First-principles data

We ran GGA-PBEsol on Ta2Ga5Co (C222) (remark: doubtful: it relaxed to a cell whose proportions differ from the given one's by over 8%) and found that its mixing enthalpy with respect to I4/mmm TaCo3 and I4/mmm TaGa3 is 63.77 meV/atom, its Poisson's ratio (Hill) is 0.294, its speed of sound (longitudinal, polycrystalline) is 4.856 km/s, its aggregate shear-wave velocity V_S is 2.622 km/s and its elastic Debye temperature θ_D is 354.8 K.